First-principles data

AgInTe4Zn2 (space group I-42m) was studied in r2SCAN meta-GGA, where its bulk modulus equals 46 GPa.
Within r2SCAN meta-GGA, Th2Zn17 (space group R-3m) is found to have a bulk modulus of 102 GPa.
Within r2SCAN meta-GGA, Ni2Ti5Zn4 (space group Pbam) is found to have a bulk modulus of 132 GPa.
Within r2SCAN meta-GGA, B2Ni3Pt2 (space group C2/m) is found to have a bulk modulus of 251 GPa.
Ba2Zn5Si3 (space group P4mm) was studied in r2SCAN meta-GGA, where its bulk modulus equals 63 GPa.
NiYZn4 (space group Cmcm) was studied in r2SCAN meta-GGA, where its bulk modulus equals 88 GPa.
Within r2SCAN meta-GGA, AuCuInPd (space group Pmmm) is found to have a bulk modulus of 142 GPa.
Within r2SCAN+rVV10, neptunium trisulfide (space group P21/m) is found to have a bulk modulus of 36 GPa.
Within HSE06 hybrid DFT, YRh2Al2 (space group I4/mmm) is found to have a bulk modulus of 129 GPa.
Within r2SCAN meta-GGA, IrRhSr2 (space group Amm2) is found to have a bulk modulus of 57 GPa.
Within r2SCAN meta-GGA, Al3BNb5 (space group P63/mcm) is found to have a bulk modulus of 171 GPa.
Within r2SCAN meta-GGA, Er3Cu4Ge4 (space group Immm) is found to have a bulk modulus of 112 GPa.